Computed values

r²SCAN on a learned potential's paths run on AlB2-type MnB2 (P6/mmm), B migration by the vacancy mechanism, path: the easiest that leads in all three directions finished: 3D migration barrier = 2.71 eV